First-principles data

Calculations on orthorhombic W<sub>2</sub>MoGeSi<sub>5</sub> [Fmm2] with DFT (r2SCAN) yield a net magnetic moment per formula unit of 0.00 μB.

With HSEsol, we obtain for Ca2OSe [Pmmm] a net magnetic moment per formula unit of 0.00 μB.

With DFT (LDA), we obtain for LiCa2Zn [Fm-3m] a net magnetic moment per formula unit of 0.00 μB.

Calculations on CrLaO4 [P21/c] with r2SCAN+U (remark: the magnetic order is undecided) yield a net magnetic moment per formula unit of 1.00 μB.

With DFT (r2SCAN), we obtain for monoclinic CeNp<sub>5</sub>S<sub>6</sub> [C2/m] a net magnetic moment per formula unit of 0.00 μB.

Calculations on cubic Ca<sub>2</sub>MnAl<sub>3</sub> [P4<sub>3</sub>32] with DFT (r2SCAN) yield a net magnetic moment per formula unit of 0.00 μB.

With r2SCAN+rVV10, we obtain for tetragonal MgZnSe<sub>2</sub> [P-4m2] a net magnetic moment per formula unit of 0.00 μB.

With DFT (r2SCAN), we obtain for orthorhombic Sc<sub>4</sub>MgAg<sub>3</sub> [Pmmm] a net magnetic moment per formula unit of 0.00 μB.

Calculations on hexagonal Ti<sub>2</sub>AlB<sub>6</sub> [P6/mmm] with r2SCAN+rVV10 yield a net magnetic moment per formula unit of 0.00 μB.

Calculations on NdRh2Si2 [I4/mmm, no. 139] with DFT (r2SCAN) (remark: 4f moments left out) yield a net magnetic moment per formula unit of 0.00 μB.

Calculations on trigonal Li<sub>2</sub>PbF<sub>6</sub> [P-31m] with PBE0 yield a net magnetic moment per formula unit of 0.00 μB.

Calculations on trigonal W<sub>3</sub>Mo<sub>22</sub>S<sub>47</sub> [P31m] with r2SCAN+rVV10 (remark: the magnetic order is undecided) yield a net magnetic moment per formula unit of 2.00 μB.

With DFT (r2SCAN), we obtain for tetragonal Y<sub>2</sub>TiPt<sub>4</sub>Ga<sub>3</sub> [P-4m2] a net magnetic moment per formula unit of 0.39 μB.

Calculations on tetragonal Rb<sub>2</sub>HfPdAs<sub>2</sub> [P-4m2] with r2SCAN+rVV10 yield a net magnetic moment per formula unit of 0.00 μB.

With r2SCAN+rVV10, we obtain for L12 Pt3In [Pm-3m] a net magnetic moment per formula unit of 0.00 μB.

With DFT (r2SCAN), we obtain for RaAgAuGeS4 [P21212] a net magnetic moment per formula unit of 0.00 μB.

Calculations on orthorhombic Sc<sub>6</sub>MnPd<sub>5</sub> [Immm] with DFT (r2SCAN) yield a net magnetic moment per formula unit of 0.00 μB.

Calculations on orthorhombic MnFe<sub>3</sub> [Cmmm] with DFT-PBEsol (remark: another spin order may be lower) yield a net magnetic moment per formula unit of 7.09 μB.

With PBEsol+U, we obtain for Gd3HfO [P-4m2] a net magnetic moment per formula unit of 0.00 μB.

Calculations on trigonal Cs<sub>2</sub>Ta<sub>4</sub>O<sub>11</sub> [P3m1] with DFT (r2SCAN) yield a net magnetic moment per formula unit of 0.00 μB.

With DFT (r2SCAN), we obtain for KCrI3 [Pnma] a net magnetic moment per formula unit of 4.0 μB.

Calculations on Y12Co6Al [Im-3] with DFT (r2SCAN) yield a net magnetic moment per formula unit of 1.15 μB.

With r2SCAN+rVV10, we obtain for trigonal YAlSiTe [P3m1] a net magnetic moment per formula unit of 0.00 μB.

Calculations on tetragonal MgPdZn<sub>2</sub> [I4/mmm] with r2SCAN+rVV10 yield a net magnetic moment per formula unit of 0.00 μB.

Calculations on trigonal LuMn<sub>2</sub>Sb<sub>2</sub> [P-3m1] with DFT-PBEsol yield a net magnetic moment per formula unit of 0.00 μB.

With DFT-PBE, we obtain for cubic Co<sub>3</sub>O<sub>4</sub> [Fd-3m] a net magnetic moment per formula unit of 0.00 μB.

Calculations on tetragonal ThAu<sub>2</sub>Ga<sub>2</sub> [I4/mmm] with DFT-PBE yield a net magnetic moment per formula unit of 0.00 μB.

With DFT (r2SCAN), we obtain for Heusler Ru<sub>2</sub>MnSi a net magnetic moment per formula unit of 0.00 μB.

Calculations on tetragonal CdAsP [P4<sub>1</sub>2<sub>1</sub>2] with hybrid DFT (HSE06) yield a net magnetic moment per formula unit of 0.00 μB.

Calculations on K2BeSiSe4 [I-42m] with DFT (r2SCAN) yield a net magnetic moment per formula unit of 0.00 μB.

With r2SCAN+rVV10, we obtain for PdHg2 [Cmmm] a net magnetic moment per formula unit of 0.00 μB.

With DFT (r2SCAN), we obtain for hexagonal Pa<sub>2</sub>ZnAl<sub>3</sub> [P6<sub>3</sub>/mmc] (remark: the magnetic order is undecided) a net magnetic moment per formula unit of 1.20 μB.